DFT results

CeMnGe [P4/nmm] was studied in DFT (PBEsol), where its unit cell volume (6 atoms) equals 111.6 Å³ and its volume per atom equals 18.60 Å³. Within r2SCAN meta-GGA, B2 RuSc is found to have a unit cell volume (Z = 1) of 32.56 Å³. PbZrO3 (lead zirconium oxide) [Amm2, no. 38] was studied in DFT (PBEsol), where its unit cell volume (Z = 2) equals 144.6 Å³. NbO2F (niobium dioxyfluoride) [R3, no. 146] was studied in r2SCAN meta-GGA, where its unit cell volume (hexagonal axes) equals 661.0 Å³ and its number of formula units Z equals 9. CSr6 [Pnma, no. 62] was studied in r²SCAN+D3, where its unit cell volume (28 atoms) equals 1279 Å³ and its volume per atom equals 45.69 Å³. NaCuSe [P63/mmc] was studied in r2SCAN meta-GGA, where its unit cell volume equals 118.7 Å³, its number of atoms in the cell equals 6 and its volume per atom equals 19.78 Å³. Within r²SCANh, Rb4NaLu3Ta2O12 [C2] is found to have a unit cell volume of 732.6 Å³, a number of atoms in the cell of 44 and a volume per atom of 16.65 Å³. AuBCu5Ge5O18 [P1, no. 1] was studied in r²SCAN+U, where its unit cell volume (30 atoms) equals 491.7 Å³ and its volume per atom equals 16.39 Å³. Within r²SCAN+U, CoFLiO4P [P-1, no. 2] is found to have a unit cell volume (Z = 2) of 170.7 Å³ and a volume per atom of 10.67 Å³. O4RuV [Cmmm, no. 65] was studied in DFT (PBE), where its unit cell volume (12 atoms) equals 122.9 Å³. Within r2SCAN meta-GGA, CrPPd5 [P4/mmm, no. 123] is found to have a unit cell volume (7 atoms) of 104.4 Å³. Within GFN1-xTB (tight binding), O8PbRu3 [Cmmm, no. 65] is found to have a unit cell volume (24 atoms) of 277.7 Å³.